Formula & Symmetry & System & Theory & Remark & Result \\
\hline
W (110) in contact with LaAlO₃ (112̄0) (rhombohedral perovskite structure) & - & - & r²SCAN+rVV10 & this method failed a lab check: a work of adhesion's change between two substrates & ideal work of separation 1.76 J/m2; interfacial work of adhesion (bounded above by 2γ of the metal) 1.76 J/m2; Young–Dupré contact angle 123 degrees \\
K₄B₁₀O₁₉H₄ & C2/c, no. 15 & Pm dopant on a K site, Wyckoff position 8f (0.22, 0.39, 0.35) & HSE06 & 4f levels left out & E(+2/+1) - E_VBM 4.10 eV; E_CBM - E(+2/+1) 2.91 eV; E(+1/0) - E_VBM 5.08 eV; E_CBM - E(+1/0) 1.93 eV; E(0/-1) - E_VBM 5.82 eV; E_CBM - E(0/-1) 1.19 eV \\
carbon dioxide phase I & - & - & r²SCAN+rVV10 & - & formation energy per atom -1.4 eV atom⁻¹ \\
GaNa₄Cl₅ & C2/m, no. 12 & +2% (001) biaxial strain, out-of-plane dimension fixed & r²SCAN & - & m_e* 1.54 mₑ \\
Sn₂HgMgAs₄ & I4̄, no. 82 & C dopant on an As site & HSE06 & - & E(0/-1) - E_VBM 0.01 eV; E_CBM - E(0/-1) 0.44 eV \\
BaMg2AgGa & I4mm & - & r²SCAN & - & ε_1 at 633 nm -7.2; absorptive part ε_2 of the complex permittivity for 633 nm light 18 \\
Y₆Sr₂RaO₁₂ & P6̄, no. 174 & - & r²SCAN & - & formation energy per atom -3.6 eV atom⁻¹ \\
SrCs₃Ge₂Cl₉ & P3̄m1, no. 164 & - & r²SCAN+rVV10 & - & energy above the convex hull 39 meV/atom; crystal binding energy relative to isolated atoms 3.55 eV atom⁻¹; mass density 3.39 g/cm^3 \\